* Mn2IrAl (P4/mmm): DFT (r2SCAN) unit cell volume (8 atoms) 110.4 Å³, volume per atom 13.80 Å³
* ThCrSe₃ (Cmcm, #63): SevenNet-l3i5 (machine-learned potential) unit cell volume 467.3 Å³, number of atoms in the cell 20
* NiPt (R-3m, #166): DFT (PBE) unit cell volume (hexagonal axes) 81.37 Å³, number of formula units Z 3, volume per atom 13.56 Å³
* LiCu₄Sb (F-43m, #216): DFT (PBEsol) unit cell volume (24 atoms) 329.3 Å³
* ordered ZrNBr₀.₂₅Cl₀.₂₅I₀.₅ (C2, #5): HSE06+D3 unit cell volume (24 atoms) 563.0 Å³
* Sr₂HFCl₂ (P-4m2, #115): optPBE-vdW unit cell volume (Z = 1) 120.9 Å³
* tetragonal calcium titanium trioxide perovskite: DFT (PBE) unit cell volume (Z = 4) 229.1 Å³
* CdHgS₂ (R3m, #160): GAM unit cell volume (hexagonal axes) 660.5 Å³, number of formula units Z 6
* potassium trichloronickelate(II) (Imma, #74): r²SCANh unit cell volume (20 atoms) 443.0 Å³
* TiSn3S2Se4Te2 (P3m1): r²SCAN+D3(BJ) unit cell volume (Z = 1) 298.0 Å³, volume per atom 24.83 Å³
* CaGa2Cl6 (R-3): r²SCAN+rVV10 unit cell volume (hexagonal axes, 27 atoms) 772.5 Å³
* SrNi₂Zn₃ (P4/nmm, #129): r²SCAN+rVV10 unit cell volume (12 atoms) 218.6 Å³
* Ca15Hf2Ti13Tc2O48 (P1): DFT (r2SCAN) unit cell volume 912.0 Å³, number of atoms in the cell 80
* CdInAlS₄ (I-4, #82): r²SCAN+rVV10 unit cell volume 338.7 Å³, number of atoms in the cell 14
* Ba₂ZnHfTe₅ (Cmc2₁, #36): r²SCAN+rVV10 unit cell volume 1215 Å³, number of atoms in the cell 36
* stalderite (TlCuZn₂As₂S₆): DFT (r2SCAN) unit cell volume 1054 Å³, number of atoms in the cell 48, volume per atom 21.95 Å³
* Ag₁₆Hg₈Sn₇MoSe₃₂ (Cm, #8): r²SCAN+rVV10 unit cell volume 3515 Å³, number of atoms in the cell 128
* Si₂CGe (P3m1, #156): PET-OMat-S (machine-learned potential) unit cell volume 184.3 Å³, number of atoms in the cell 12
* Ta₃Ga₄ (Immm, #71): DFT (PBEsol) unit cell volume (Z = 2) 222.4 Å³
* rock salt rubidium hydride (Fm-3m, #225): PBE+D4 unit cell volume 210.8 Å³, number of formula units Z 4
* La₂Cu₂Ag (P4/mbm, #127): MACE-MPA-0 (machine-learned potential) unit cell volume (10 atoms) 237.5 Å³, volume per atom 23.75 Å³
* LaScAl₂O₆ (R3, #146): DFT (PBE) unit cell volume (hexagonal axes) 322.3 Å³, number of atoms in the cell 30, volume per atom 10.74 Å³
* Mn₂VTe₅ (P1, #1): r²SCAN+rVV10 unit cell volume 412.2 Å³, number of formula units Z 2
* WCo (Pmma, #51): HISS unit cell volume (Z = 2) 50.01 Å³
* MnCo₃Ga₄ (P4/mmm, #123): PET-OMat-S (machine-learned potential) unit cell volume (Z = 1) 98.78 Å³
* KInSnS₄ (P2₁/m, #11): DFT (PBE) unit cell volume (Z = 2) 387.5 Å³
* Ga₃₂Al₁₅SbO₇₂ (P3, #143): DFT (r2SCAN) unit cell volume 1126 Å³, number of formula units Z 1, volume per atom 9.380 Å³
* Al₅P₄Sb (I-4, #82): DFT (r2SCAN) unit cell volume 441.2 Å³, number of formula units Z 2, volume per atom 22.06 Å³
* Ca₆Mg₂Sb₂Te₅ (R-3m, #166): r²SCAN+rVV10 unit cell volume (hexagonal axes, Z = 3) 1384 Å³, volume per atom 30.76 Å³
* KAgSe (P63/mmc): hybrid DFT (HSE06) unit cell volume (Z = 2) 168.0 Å³, volume per atom 28.00 Å³
* In2Ta3S6 (P321): DFT (r2SCAN) unit cell volume 247.3 Å³, number of formula units Z 1
* Ga₂AlAs₃ (I-4m2, #119): DFT (PBEsol) unit cell volume (Z = 2) 273.3 Å³, volume per atom 22.78 Å³